Calculated properties

We ran HSE06+SOC on electrons in CuPt-ordered In2AsP (R3m) and found that its Seebeck coefficient α for a doping density of 1e+18/cm³ at 900 K is -285 μV/K and its Seebeck coefficient α for a doping density of 1e+19/cm³ at 900 K is -126 μV/K.